K0.5Na0.5Ta0.5Sb0.5O3/PbZrO3 on NdScO3(001) by a dielectric-dependent hybrid+SOC (remark: this method failed a lab check: barrier for electrons) → electron barrier from the first layer into the second -0.273 eV
Hg0.125Zn0.875Se/GaAs0.6875Sb0.3125 on GaAs(110) by HSE06+SOC (remark: this method failed a lab check: barrier for electrons) → electron barrier from the first layer into the second 0.267 eV
zinc oxide/Cd$_{0.125}$Zn$_{0.875}$O heterojunction grown on ZnO(10$\bar{1}$0) by HSE06+SOC → electron barrier from the first layer into the second -0.275 eV, theoretical first layer's gap 2.47 eV, theoretical second layer's gap 2.15 eV
In$_{0.25}$Al$_{0.75}$As/In$_{0.4375}$Al$_{0.4375}$Ga$_{0.125}$As$_{0.3125}$P$_{0.6875}$ heterojunction grown on InP(110) by HSE06+SOC → electron barrier from the first layer into the second -0.224 eV, hole barrier from the first layer into the second 0.047 eV, theoretical first layer's gap 1.713 eV, theoretical second layer's gap 1.536 eV
Al$_{0.125}$Ga$_{0.875}$As$_{0.75}$Sb$_{0.25}$/In$_{0.375}$Al$_{0.625}$As$_{0.875}$Sb$_{0.125}$ heterojunction grown on InP(001) by HSE06+SOC → electron barrier from the first layer into the second 0.242 eV, hole barrier from the first layer into the second 0.385 eV, theoretical first layer's gap 0.770 eV, theoretical second layer's gap 1.397 eV
zinc oxide/Mg$_{0.1875}$Zn$_{0.8125}$O heterojunction grown on ZnO(0001) by HSE06+SOC → electron barrier from the first layer into the second 0.244 eV, theoretical first layer's gap 2.47 eV, theoretical second layer's gap 2.86 eV
Hg$_{0.4375}$Zn$_{0.5625}$S$_{0.5}$Se$_{0.5}$/Zn$_{0.8125}$Cd$_{0.1875}$Se heterojunction grown on Zn$_{0.8125}$Cd$_{0.1875}$Se(001) by HSE06+SOC → electron barrier from the first layer into the second 0.746 eV, hole barrier from the first layer into the second -0.002 eV, theoretical first layer's gap 1.326 eV, theoretical second layer's gap 2.071 eV
Zn$_{0.4375}$Mg$_{0.5625}$S$_{0.875}$Se$_{0.125}$/germanium heterojunction grown on Ge(110) by HSE06+SOC (remark: this method failed a lab check: barrier for electrons) → electron barrier from the first layer into the second -0.216 eV